DFT results

When the point defect Ca(Li) in orthorhombic Ca₇LiGe₃H₃ (space group Pnma) is calculated with DD-RSH-CAM, the transition level above valence band (+1/0) is 1.23 eV and the transition level below conduction band (+1/0) is 0.01 eV. When the point defect Hᵢ in orthorhombic-I HfO₂ is calculated with hybrid DFT (HSE06), the transition level above valence band (+1/-1) is 4.29 eV and the transition level below conduction band (+1/-1) is 1.68 eV.